Computed values

With r²SCAN, we obtain for Ir$_3$Mg$_2$Ge$_5$ in I$\bar{4}$3m, cubic a unit-cell volume (40 atoms) of 670.0 Å³ and a volume per atom of 16.75 Å³.

Calculations on Ir2PtCu in P4/mmm with mBEEF yield a volume of the conventional unit cell of 53.34 Å³, a number of formula units Z of 1 and a volume per atom of 13.33 Å³.

Calculations on RuMoN$_2$ in P$\bar{3}$m1, trigonal with GGA-PBE (remark: doubtful: the cells may differ in a second way, such as a distortion that only some of them made, so their differences needn't come from the stated change) yield a unit cell volume (Z = 4) of 159.4 Å³.

With r²SCAN, we obtain for chalcopyrite copper indium disulfide in I$\bar{4}$2d, tetragonal a unit-cell volume (16 atoms) of 339.2 Å³ and a volume per atom of 21.20 Å³.

Calculations on Ru$_2$TlCsO$_8$ in C2/m, monoclinic with r²SCAN yield a unit cell volume of 474.7 Å³ and a number of atoms in the cell of 24.

Calculations on Al$_3$CuZr$_2$ in P6$_3$/mmc, hexagonal with r²SCAN yield a unit cell volume (Z = 2) of 202.7 Å³.

With r²SCAN, we obtain for AuPt$_3$ in R$\bar{3}$m, rhombohedral a conventional cell volume (hexagonal axes) of 189.5 Å³ and a number of formula units Z of 3.

With DFT-LDA, we obtain for cubic rubidium magnesium trichloride a unit cell volume (Z = 1) of 116.5 Å³.

With r²SCAN, we obtain for CrSi2-type tantalum digermanide a cell volume of 144.2 Å³ and a number of formula units Z of 3.

With OFR2, we obtain for RuGa2 in Fddd a unit cell volume of 333.6 Å³ and a number of formula units Z of 8.

Calculations on AcAsS in Pnma, orthorhombic with r2SCAN+rVV10 yield a volume of the unit cell of 630.7 Å³ and a number of atoms in the cell of 24.

Calculations on Sn$_2$Au$_2$Sr$_3$ in C2/m, monoclinic with r²SCAN yield a cell volume of 431.6 Å³, a number of atoms in the cell of 14 and a volume per atom of 30.83 Å³.

With PET-OMat-S (machine-learned potential), we obtain for InAuTi$_4$N$_2$ in P$\bar{6}$m2, hexagonal a unit cell volume (Z = 1) of 112.5 Å³.

Calculations on CoMnB in Ima2, orthorhombic with r²SCAN yield a volume of the unit cell (Z = 4) of 110.9 Å³ and a volume per atom of 9.240 Å³.

Calculations on CuZn3O4 in P3m1 with GGA-PBEsol yield a cell volume (8 atoms) of 93.42 Å³.

With r²SCAN, we obtain for YBO3 in Pnma a unit cell volume (Z = 4) of 240.0 Å³.